First-principles data

A neutral Ga monovacancy (V_Ga) (site 8 of 8) in monoclinic In2Ga8P5Sb5 (Cm) (40-atom cell, from the pure elements) was studied in HSE, where its defect formation energy equals 1.85 eV.
Within MACE-MPA-0+D3(BJ) (machine-learned potential), a neutral interstitial H atom (H_i) in orthorhombic BaHfSe3 (Cmcm) (30-atom cell, from the pure elements) is found to have a defect formation energy of 0.36 eV.
A neutral Se monovacancy (V_Se) in chalcostibite-type CuSbSe2 (site 4c at 0.38 0.25 0.6, Se-rich) was studied in r2SCAN+rVV10, where its defect formation energy equals 1.93 eV.
A neutral N vacancy (site 2 of 2) in Ti8C2N3 (C2/m) (26-atom cell, from the pure elements) was studied in PET-MAD-S 1.6 (machine-learned potential), where its defect formation energy equals 5.01 eV.
Within r2SCAN+SOC, neutral antisite Ir on the Y sublattice (Ir_Y) in rhombohedral Y2Ir3Ga (R-3m) (48-atom cell, from the pure elements) is found to have a defect formation energy of 2.81 eV.
A neutral native Hf interstitial (Hf_i) in tetragonal HfPdIn2 (P4/mmm) (32-atom cell, from the pure elements) was studied in MS-PBEl (remark: doubtful: it includes the strain energy of another functional's geometry), where its defect formation energy equals 3.98 eV.
Within MACE-MPA-0 (machine-learned potential), neutral antisite Cu on the Al sublattice (Cu_Al) (site 1 of 2) in tetragonal CoCu4Al2 (I4mm) (35-atom cell, from the pure elements) is found to have a defect formation energy of -0.42 eV.
A neutral Ir monovacancy (V_Ir) in tetragonal Fe7Ir (I4/mmm) (32-atom cell, Ir-rich) was studied in r2SCAN+rVV10, where its defect formation energy equals 3.07 eV.
Neutral antisite P on the In sublattice (P_In) in orthorhombic InAl3PAs3 (Pmm2) (32-atom cell, from the pure elements) was studied in GGA-PBEsol, where its defect formation energy equals 1.98 eV.
A neutral native La interstitial (La_i) in cubic LaTa4O12 (Im-3m) (34-atom cell, from the pure elements) was studied in HSE (remark: doubtful: it includes the strain energy of another functional's geometry), where its defect formation energy equals -11.31 eV.
Within PET-MAD-S 1.6 (machine-learned potential), a neutral Nb vacancy (site 2 of 3) in TaNb5C3 (R3) (36-atom cell, from the pure elements) is found to have a defect formation energy of 4.35 eV.
A neutral P monovacancy (V_P) in trigonal SrInP (P3m1) (27-atom cell, from the pure elements) was studied in r2SCAN+rVV10 (remark: doubtful), where its defect formation energy equals 2.83 eV.
A neutral In monovacancy (V_In) (next to 3 Ag, 12 Cu and 1 In) in monoclinic AgCu8In3 (Cm) (36-atom cell, from the pure elements) was studied in r2SCAN+D4, where its defect formation energy equals 1.88 eV.
Within GGA-PBEsol, a neutral Rb monovacancy (V_Rb) (7-fold site) in monoclinic Rb2TeSe2 (Cc) (30-atom cell, from the pure elements) (remark: doubtful) is found to have a defect formation energy of 2.74 eV.
A neutral interstitial B atom (B_i) in monoclinic Mg2ScZn9 (C2/m) (36-atom cell, from the pure elements) was studied in r2SCAN+D3(BJ), where its defect formation energy equals 2.35 eV.
Within r²SCAN, a neutral Zn vacancy in Cu2ZnSnTe2Se2 (C2) (Zn-rich) is found to have a defect formation energy of 1.27 eV.